According to MACE-MPA-0 (machine-learned potential), rock-salt CrN in Fm-3m (remark: not the ground state) has a conventional cell volume of 69.22 Å³ and a number of atoms in the cell of 8.
According to r²SCAN+D3(BJ), Au3Rb2KSb2 in R-3m, rhombohedral has a conventional cell volume (hexagonal axes, 24 atoms) of 764.6 Å³.
According to SevenNet-l3i5 (machine-learned potential), Ga2AsSb in P3m1, trigonal has a volume of the unit cell (4 atoms) of 106.7 Å³ and a volume per atom of 26.67 Å³.
According to DFT (r2SCAN), K2PbSe2O8 in R-3m has a unit cell volume (hexagonal axes) of 595.1 Å³ and a number of atoms in the cell of 39.
According to DFT (PBEsol), HfSiC2 in P3m1, trigonal has a unit cell volume of 103.6 Å³ and a number of formula units Z of 2.
At the DFT (r2SCAN) level, Ca6Rh2N in P21/c shows a unit cell volume (18 atoms) of 452.0 Å³.
According to hybrid DFT (HSE06), SnCuNb2 in P4/mmm, tetragonal has a volume of the unit cell of 68.40 Å³ and a number of atoms in the cell of 4.
According to r²SCAN+rVV10, CsKI2 in R-3m has a cell volume V (hexagonal axes) of 591.8 Å³, a number of formula units Z of 3 and a volume per atom of 49.32 Å³.
According to PET-OMat-S (machine-learned potential), NbTa in Cmme, orthorhombic has a cell volume V of 146.3 Å³ and a number of atoms in the cell of 8.
At the r²SCAN+rVV10 level, Pb2BaI6 in P-62m, hexagonal shows a unit cell volume (9 atoms) of 343.5 Å³.
According to DFT (r2SCAN), RuCrNb2 in P4/mmm, tetragonal has a volume of the conventional unit cell of 60.71 Å³ and a number of atoms in the cell of 4.
According to vdW-DF3-opt1, BiGaPt2Hf2 in P-4m2, tetragonal has a unit cell volume of 125.1 Å³, a number of formula units Z of 1 and a volume per atom of 20.84 Å³.
According to DFT (r2SCAN), Sn3Ti2Sc3 in P63/mcm, hexagonal has a volume of the conventional unit cell of 345.3 Å³ and a number of atoms in the cell of 16.
At the DFT (PBEsol) level, AlCuBa2 in R3m, rhombohedral shows a conventional cell volume (hexagonal axes, Z = 3) of 447.4 Å³.
At the DFT (PBE) level, TlGeBr3 in R-3, rhombohedral shows a cell volume V (hexagonal axes, Z = 6) of 1222 Å³ and a volume per atom of 40.73 Å³.
At the DFT (LDA) level, Mg3RbKGeP4 in P2, monoclinic shows a unit cell volume (10 atoms) of 238.8 Å³ and a volume per atom of 23.88 Å³.
At the CHGNet 0.3.0 (machine-learned potential) level, HfV in Pm-3m, cubic (remark: not the ground state) shows a unit cell volume (Z = 1) of 35.71 Å³.
At the DFT (r2SCAN) level, Ca2CuZn5 in Cmcm shows a cell volume V (32 atoms) of 609.9 Å³.
According to MACE-MPA-0 (machine-learned potential), ZnPt2Sc2 in C2/m, monoclinic has a unit cell volume (Z = 2) of 183.7 Å³.
According to SevenNet-0 (machine-learned potential), BaMgAsH in P3m1 has a volume of the unit cell of 92.45 Å³ and a number of atoms in the cell of 4.
At the DFT (LDA) level, alpha-cristobalite SiO2 in P41212 shows a cell volume V of 167.5 Å³ and a number of atoms in the cell of 12.
At the DFT (LDA) level, InPd3 in Pm-3m, cubic shows a cell volume V (4 atoms) of 61.06 Å³.
According to SevenNet-l3i5 (machine-learned potential), Sr2Li2SSeF2 in P4mm has a unit cell volume of 149.7 Å³ and a number of formula units Z of 1.
According to hybrid DFT (HSE06), Nd3BiO4Cl4 in Pmm2 has a unit cell volume of 224.9 Å³, a number of atoms in the cell of 12 and a volume per atom of 18.74 Å³.
At the DFT (PBEsol) level, AlGa2PSb2 in I-4m2, tetragonal shows a cell volume V (Z = 2) of 309.6 Å³.
At the hybrid DFT (HSE06) level, yttrium oxytelluride in C2/c, monoclinic shows a unit cell volume of 386.6 Å³ and a number of formula units Z of 4.
According to DFT (PBEsol), HfKBr3 in P63/mmc, hexagonal has a unit-cell volume (Z = 2) of 291.1 Å³.
According to DFT (r2SCAN), calcium titanium silicate in C2/c, monoclinic has a unit cell volume (Z = 4) of 368.0 Å³ and a volume per atom of 11.50 Å³.
According to r²SCAN+rVV10, MnBa2Te3 in Pnma, orthorhombic has a unit-cell volume (24 atoms) of 871.7 Å³.
At the DFT (LDA) level, AuAl in R-3m, rhombohedral shows a cell volume (hexagonal axes) of 96.59 Å³ and a number of atoms in the cell of 6.
At the r²SCAN+rVV10 level, magnesium telluride in Fm-3m, cubic shows a cell volume (8 atoms) of 208.2 Å³ and a volume per atom of 26.02 Å³.
At the r²SCAN+U level, MoTlK2F6 in P21/c, monoclinic shows a cell volume of 365.0 Å³ and a number of formula units Z of 2.